Calculated properties

VCo3 (space group #225) by r²SCAN → density 8.25 g/cm³, energy above competing phases 70 meV/atom, cohesive energy 4.72 eV/atom, states at Fermi level 1.18 per eV per atom
Ti2Ni5Pd (space group Cmcm) by GGA-PBE → density 8.31 g/cm³, energy above competing phases 31 meV/atom, cohesive energy 5.24 eV/atom, states at Fermi level 0.21 per eV per atom
Co2O4H (space group #10) by r²SCAN → magnetic moment 0.14 μB per atom
Y4Cu7Be2Si7 (space group P1) by GGA-PBE → density 5.46 g/cm³, energy above competing phases 24 meV/atom, cohesive energy 4.58 eV/atom, states at Fermi level 0.28 per eV per atom